Calculated properties

| formula | symmetry | theory | energy separation between the two highest valence bands [eV] |
|---|---|---|---|
| triclinic C₁₀H₈BrNO₂ | P1̄ | r²SCAN+rVV10 | 0.31 |
| orthorhombic As1 Ca1 Mg1 P1 Sr1 | Cmc2₁ | r²SCAN+rVV10 | 0.04 |
| tetragonal bismuth oxybromide | P4/nmm | r²SCAN+rVV10 | 0.08 |
| rhombohedral Br1 Mg2 P1 | R3̄m | DFT-r2SCAN | 0.00 |
| RbCuO2 | Cmcm | DFT-r2SCAN | 0.02 |
| orthorhombic Cu1 Rb2 S4 V1 | Fddd | r²SCAN+rVV10 | 0.00 |
| apatite-type Pb₅(AsO₄)₃Cl | - | DFT-r2SCAN | 0.00 |
| triclinic titanium(IV) iodate | P1̄ | DFT-r2SCAN | 0.09 |